First-principles data

1. orthorhombic Bi(SH)S (Pnma): r2SCAN+rVV10 S 3p-band center vs. VBM (occupied states) -2.21 eV
2. monoclinic AsSAt (P21/c): r2SCAN+rVV10 At 6p-band center vs. VBM (occupied states) -1.55 eV
3. monoclinic Y2ScIn3Se6 (C2/m): r2SCAN+rVV10 Se 4p-band center vs. VBM (occupied states) -3.49 eV
4. trigonal BaYb2I6 (P-31m): r2SCAN+rVV10 I 5p-band center vs. VBM (occupied states) -4.35 eV